compound; space group; system; method; remark; work function Φ [eV]
Au₄AgBa₂Sb₃; P-4m2; (112) surface plane, terminated by AuSb over Ba₂AgAu₂Sb; r2SCAN+rVV10; -; 3.86
TiAl₃N₄; Pm-3m; (210) surface plane, terminated by AlTiN₂ over Al₂N₂; r2SCAN; -; 2.67
Fe5GeB2; I4/mcm; (102) surface; r2SCAN; -; 4.63
AlZn₂Cu₅; I4/mmm; (100) surface plane, slab thickness = 3.7 Å; r2SCAN; doubtful; 4.32
IrFeB; -; thin film exposing the (100) face, ~8 Å thick, indexed on the ordered crystal's axes; HSE06; -; 4.87
In₃Y₅; P6₃/mcm; (0001) surface plane, terminated by a half layer of Y over Y₃In₃; r2SCAN; -; 3.01
Sc2Ru3Si; P63/mmc; (0001) surface; r2SCAN; -; 3.25
Pt₇Co; Fm-3m; (100) surface plane, terminated by 4 Pt over CoPt₃; r2SCAN; -; 5.57
CuEu; Pnma; (001) surface plane, terminated by Eu over Cu; r2SCAN; -; 2.71
Fe₉Si; I4₁/a; (121) surface plane; r2SCAN; -; 4.30
Cd₂Ti₄N; Fd-3m; (100) surface plane; r2SCAN; -; 3.68
Al₃Zr₄C₆; P6₃/mmc; (0001) surface plane, terminated by AlC over Al; r2SCAN; -; 4.46
InNi₂Sc₂; P4/mbm; (110) surface plane, terminated by 2 In over Sc; r2SCAN; -; 4.37
Zr₃Y₂Si₄; P4₁2₁2; (100) surface plane; r2SCAN+rVV10; -; 3.81
Ir₅Cr; Amm2; (110) surface plane, slab thickness = 6.9 Å; PBEsol; -; 5.14
Co₅Sc₂B₄; Fmmm; (010) surface plane, non-spin-polarized; r2SCAN; -; 3.67
AuCoBaP; P4/nmm; (100) surface plane, slab thickness = 7.6 Å; PBEsol; -; 3.33
Rh₄MgGe₆; I-42m; (001) surface plane, slab thickness = 9.0 Å; optPBE-vdW; -; 4.99
Al₂CuNi₂; R3m; (11-20) surface plane, slab thickness = 8.0 Å; r2SCAN; -; 4.40
AgMgSr₆; -; thin film exposing the (100) face, t_film ≈ 9 Å, surface ∥ parent {110}_tet, Zn replacing the outermost Mg; PBEsol; -; 2.63
Sc3IrGa2; P4/mmm; (100) surface, ending in 3 Sc over IrGa2; r2SCAN; -; 3.73
tricobalt boride; Pnma; (100) surface plane, slab thickness = 5.1 Å; r2SCAN+rVV10; -; 4.51
Zr3Al4C6; R-3m; (10-17) surface, ending in Al over C and C; r2SCAN; -; 4.05
CuIrBa; C2/m; (100) surface plane, slab thickness = 10.6 Å; MS1; -; 2.35